[PET-OMat-S (machine-learned potential)] monoclinic Ca1 Ni2 Sb2 (C2/m, No. 12): atomic volume = 21 Å3/atom
[r2SCAN+U+rVV10] Cs3Ag2MnCl8 (P-3m1): shortest Ag–Cl distance = 2.38 Å, shortest Mn–Cl distance = 2.45 Å, shortest Cs–Cl distance = 3.24 Å